Computed values

## monoclinic Sb$_2$SiSe$_7$ (P2$_1$)
r2SCAN+rVV10 results
magnetic moment: 0.00 μB/formula unit

## monoclinic Al$_2$TeSe$_2$ (Cc)
HSE06+D3 results
magnetic moment: 0.00 μB/formula unit